CrIrAl₅ (space group P4/mmm, tetragonal)
functional: r2SCAN
ε2^inter(3 eV): 13
ε2^inter(5 eV): 10

Ag₃Ga₃Al₂ (space group C2/m, monoclinic)
functional: r2SCAN
plasma frequency: 6.47 eV
vF,rms: 10.3 ×10⁵ m/s
ρ0λ product: 12.6 ×10⁻¹⁶ Ω m²
minimum plasma energy ħω_p: 5.42 eV
ħω_p (max): 7.06 eV
ρ0λ along the best axis: 10.6 ×10⁻¹⁶ Ω m²

LaPrI6 (space group Amm2)
functional: r2SCAN+rVV10
conduction-band effective mass along b: 0.86 m_e
electron m* (∥ a): 1.3 m_e
c-axis electron effective mass: 1.7 m_e

C₁₀H₅ClO₃ (space group P1̄, triclinic)
functional: r2SCAN+rVV10
E_above_hull: 308 meV per atom
crystal binding energy relative to isolated atoms: 5.42 eV atom⁻¹
mass per unit volume: 1.74 g/cm3

Fe2CoNi3 (space group P-3m1), (11-20) surface, 6.2 Å film
functional: HSEsol
remark: doubtful: the cells may be in different spin or electronic states, so their differences needn't come from the stated change
WF: 4.15 eV

LuSc₃O₆ (space group Ia3̄, cubic)
functional: PBE0
magnetic moment per atom: 0.00 μ_B/atom

ordered NaLiZnSe₁.₅S₀.₅ (space group Cm, monoclinic)
functional: PBEsol
orientationally averaged effective hole mass (harmonic average): 0.531 m_e
modulus of rigidity (Hill average): 20.94 GPa
Hill Young's modulus EH: 52.92 GPa
highest Γ-point phonon frequency of the simulation cell: 429.1 cm-1
ΔH_mix relative to NaLiZnSe₂ (P3m1) and NaLiZnS₂ (P3m1): 16.58 meV per atom
ν_VRH: 0.263

VMn2B4 (space group Immm)
functional: r2SCAN
d(log moment)/d(log volume): 1.44
inverse volume compressibility: 253 GPa

a-La₂O₃, interstitial Ag, arithmetic mean over sites
functional: HSE06
remark: this method missed its lab check; a learned potential made the glass; often inside a band
vertical CTL (+2 → +3) vs. VBM: -0.14 eV
vertical defect level below Ec, charge state +2 to +3: 4.90 eV

SrMg₂Br₆ (space group P3̄1m, trigonal)
functional: r2SCAN+rVV10
E_above_hull: 33 meV per atom
crystal binding energy relative to isolated atoms: 3.52 eV atom⁻¹
mass per unit volume: 3.83 g/cm3

Zn₃(BO₃)(PO₄) (space group Cm, monoclinic), at T = 600 K
functional: r2SCAN
phonon thermal conductivity: 1.2 W/(m K)
isotopically pure κph: 1.2 W/(m K)
lattice thermal conductivity including grain-boundary scattering (100 nm grains): 1.2 W/(m K)
lattice thermal diffusivity: 0.37 mm²/s
heat capacity at constant volume (Cv): 3.29 MJ/(m³ K)
specific-heat-weighted anharmonic phonon linewidth in percent of frequency: 7.6

Mg4Pt7Ga6 (space group Im-3m)
functional: r2SCAN
unscreened intraband plasma energy: 5.03 eV
lowest plasmon energy ħω_pl: 16.12 eV
plasmonic quality factor −ε1/ε2 at 633 nm: 0.26
solar energy absorption of an opaque layer: 38 %
fraction of daylight transmitted by a 10-nm-thick film: 31 %
average imaginary part of the interband relative permittivity (800–2500 nm): 37